At the DFT-r2SCAN level, CsZr5O2N4 (P-3m1) shows a total spin moment of 0.00 μB per formula unit.